1. tetragonal potassium silver fluoride (K3AgF4) (No. 139): r2SCAN silver electric field gradient (Vzz) -5.73 ×10²¹ V/m², EFG asymmetry parameter η at the Ag site 0.00
2. NiAs-type aluminium arsenide (No. 194), +2.4% biaxial (0001) strain at constant perpendicular cell length: HSE06 calculated Eg 0.0 eV; vs measured: unstrained AlAs (cubic, F-43m): band gap 2.16 eV (indirect)
3. tetragonal intermetallic Ti3In (No. 123): r2SCAN volume per atom 18 A^3/atom
4. orthorhombic calcium aluminum germanide (Ca3Al2Ge2) (No. 71), p-type carriers: r²SCAN + SOC (remark: The undoped crystal's own electrons and holes change the coefficient by 10 μV/K or more up to 10²¹ per cm³ at 300 K, up to 10²¹ at 600 K and up to 10²¹ at 900 K, and the second set's often at heavier doping and lower temperature too. Those values, of which some even have their sign reversed, hang on the overlap, and on giving electrons and holes the same relaxation time. r2SCAN can close a real gap. HSE06 gives these bands no gap) thermoelectric power at 300 K and a carrier density of 1e+18 cm⁻³ 0 μV K⁻¹, thermoelectric power at 300 K and a carrier density of 1e+20 cm⁻³ -1 μV K⁻¹, thermoelectric power at 300 K and a carrier density of 1e+21 cm⁻³ -4 μV K⁻¹
5. trigonal sodium bismuth magnesium chloride (NaBiMgCl6) (No. 163): r²SCAN+rVV10 shifted to the HSE06 gap photon energy hν at the 1 per micron onset of direct absorption 5.01 eV, calculated absorption onset relative to the band gap 0.16 eV, photon energy hν at the 10 per micron onset of direct absorption 5.03 eV, coefficient of direct absorption for 589 nm light 0.00 per μm, ideal PCE at 0.5 μm absorber thickness (direct transitions only) 0.0 %
6. tetragonal magnesium iron rhodium carbide (MgFeRh2C) (No. 123): r2SCAN maximum spin moment within an atomic sphere 2.43 μB
7. monoclinic Ti4Nb2CN5 (No. 12), (100) facet, 4.5 Å thick film: PBEsol (remark: doubtful) N(E) within ~0.2 eV of EF 0.522 states/eV per atom
8. C14H22N8O12 (P-1): r²SCAN+rVV10 energy separation between the two highest valence bands 0.00 eV
9. tetragonal ordered Ge0.5Si0.5O2 (No. 82): r2SCAN static dielectric constant 4
10. silicon(001)/Hf5Si3 interface, with Al segregation: r2SCAN interfacial energy γ 0.88 J m-2
11. β-MgCl2 (P-3m1), holes: HSE06 + SOC peak thermoelectric power factor per relaxation time at 300 K 9.0 ×10¹⁰ W/(m K² s), peak thermoelectric power factor per relaxation time at 600 K 21 ×10¹⁰ W/(m K² s), peak thermoelectric power factor per relaxation time at 900 K 38 ×10¹⁰ W/(m K² s)
12. orthorhombic PbAu2SiSe4 (No. 23): MACE-MPA-0 (machine-learned potential) (remark: without LO-TO splitting) top zone-centre optical mode 356 cm-1
13. triclinic Al17O21N3 (No. 1), interstitial hydrogen atom, in the growth regime where the defect forms most readily: r²SCAN with HSE06 band edges (remark: further charges may be stable) formation energy at the VBM for charge state +1 -1.73 eV, formation energy at the VBM for charge state -1 6.41 eV
14. Ru6GeSi2 (P-62m): HISS volume per atom 13 A^3/atom
15. triclinic Fe2HBr6 (No. 2): r²SCAN+U+rVV10 TN 32 K, magnetic transition temperature (MFA) 101 K, Curie-Weiss temperature θCW -120 K, width of the magnon spectrum 12 meV, speed of the fastest magnons 5.1 km/s, minimum spin-wave velocity 1.6 km/s
16. orthorhombic bismuth iron aluminum oxide (Bi2Fe2Al2O9) (No. 55): r²SCAN+U shifted to the HSE06 gap n (E ∥ a, λ = 589 nm) 2.18, index of refraction along b at a wavelength of 589 nm 2.18, index of refraction for c-polarized light (589 nm) 2.08